HfZrPd2Au2In2 (No. 115) was studied in r²SCAN, where its interband imaginary permittivity ε″ at 0.5 eV equals 17, its interband imaginary permittivity ε″ at 0.75 eV equals 24, its interband imaginary permittivity ε″ at 1 eV equals 30, its interband imaginary permittivity ε″ at 1.25 eV equals 24, its interband imaginary permittivity ε″ at 1.5 eV equals 20 and its interband imaginary permittivity ε″ at 2 eV equals 13.

Zn2CoTa2O8 (No. 15) was studied in r2SCAN+U, where its hole mass 4° off the c-axis equals 4.1 m_e, its hole effective mass along b equals 4.8 m_e and its hole effective mass at 4° from the a* axis equals 32 m_e.

Sb on Te's site in ZnAlSbTe (R3m) (in the growth that favours it most) was studied in r2SCAN+rVV10 with HSE06 band edges, where its defect formation energy with E_F halfway between the VBM and CBM equals -0.25 eV.

Within r²SCAN, LuCu4Al8 (I4/mmm) is found to have a wavelength of the reflectance dip of 660 nm and a R at the reflectance dip of 65 %.